Calculated properties

Within GGA-PBEsol, Rb2TeS2 (Cmc21) (+1% biaxial strain in the (001) plane) is found to have a min. optical phonon freq. at Γ (imag. as negative) of 46.83 1/cm.